{"formula": "Ti4Co9", "sg": "R-3m", "xc": "DFT-r2SCAN", "volume of the unit cell (hexagonal axes, Z = 3) [Å³]": 482.4}
{"formula": "KHCl2", "sg": "R-3m", "xc": "DFT (LDA)", "volume of the unit cell (hexagonal axes, 12 atoms) [Å³]": 333.0, "volume per atom [Å³]": 27.75}
{"formula": "CdSnO2", "sg": "P4mm", "xc": "DFT-PBE", "volume of the unit cell [Å³]": 74.94, "number of atoms in the cell": 4, "volume per atom [Å³]": 18.74}
{"formula": "CoMn2F6", "sg": "C2/m", "xc": "r2SCAN+U", "volume of the unit cell [Å³]": 211.5, "number of formula units Z": 2}
{"formula": "IrRh", "sg": "R-3m", "xc": "BEEF-vdW", "volume of the unit cell (hexagonal axes, 6 atoms) [Å³]": 86.59}
{"formula": "C54 TiGe2", "sg": "Fddd", "xc": "PET-OMat-S (machine-learned potential)", "volume of the unit cell (Z = 8) [Å³]": 388.6}
{"formula": "Zr2RuN3", "sg": "P-3m1", "xc": "PET-OMat-S (machine-learned potential)", "volume of the unit cell (6 atoms) [Å³]": 67.15, "volume per atom [Å³]": 11.19}
{"formula": "MgSn2O5", "sg": "Cmcm", "xc": "LAK", "volume of the unit cell (Z = 4) [Å³]": 418.4}
{"formula": "YScNb2O8", "sg": "P2", "xc": "SevenNet-0 (machine-learned potential)", "volume of the unit cell [Å³]": 152.1, "number of atoms in the cell": 12, "volume per atom [Å³]": 12.67}
{"formula": "Ca4Ti3SnSi4O20", "sg": "P-1", "xc": "DFT-r2SCAN", "volume of the unit cell (Z = 1) [Å³]": 374.1}
{"formula": "U3Ru2NiAl3", "sg": "P-62m", "xc": "MACE-MPA-0 (machine-learned potential)", "volume of the unit cell (9 atoms) [Å³]": 162.6}
{"formula": "BaPtAuAsSb", "sg": "P4/nmm", "xc": "DFT-PBEsol", "volume of the unit cell (Z = 2) [Å³]": 229.7, "volume per atom [Å³]": 22.97}
{"formula": "Li4PbO4", "sg": "Cmcm", "xc": "DFT-HSE06", "volume of the unit cell (36 atoms) [Å³]": 390.6}
{"formula": "TiO2", "sg": "I4132", "xc": "DFT-PBE", "volume of the unit cell (Z = 12) [Å³]": 1355}
{"formula": "L12 TiPd3", "xc": "EAM (force field)", "volume of the unit cell [Å³]": 62.91, "number of formula units Z": 1, "volume per atom [Å³]": 15.73}
{"formula": "NaScSeTe", "sg": "I212121", "xc": "DFT-PBEsol", "volume of the unit cell (Z = 4) [Å³]": 489.0}
{"formula": "Cu2BeSiSe4", "sg": "I-42m", "xc": "DFT-r2SCAN", "volume of the unit cell (Z = 2) [Å³]": 315.4, "volume per atom [Å³]": 19.71}
{"formula": "Ba2GeO4", "sg": "P21/m", "xc": "DFT-HSE06", "volume of the unit cell (Z = 2) [Å³]": 254.8}
{"formula": "RbAg2BiCl6", "sg": "R3", "xc": "r2SCAN+rVV10", "volume of the unit cell (hexagonal axes) [Å³]": 834.9, "number of formula units Z": 3}
{"formula": "FePt2Ni", "sg": "P2/m", "xc": "EAM (force field)", "volume of the unit cell [Å³]": 50.59, "number of formula units Z": 1}
{"formula": "Nb2Mo2AgCu3", "sg": "P4mm", "xc": "DFT-r2SCAN", "volume of the unit cell [Å³]": 121.9, "number of formula units Z": 1}
{"formula": "Ca3AsP2", "sg": "P-62m", "xc": "HSE06+D3", "volume of the unit cell (Z = 2) [Å³]": 282.7}
{"formula": "GeSSe", "sg": "P3m1", "xc": "PET-OMat-S+D3(BJ) (machine-learned potential)", "volume of the unit cell (Z = 1) [Å³]": 63.88}
{"formula": "HfTiSe4", "sg": "C2/c", "xc": "rVV10", "volume of the unit cell [Å³]": 1163, "number of formula units Z": 8, "volume per atom [Å³]": 24.23}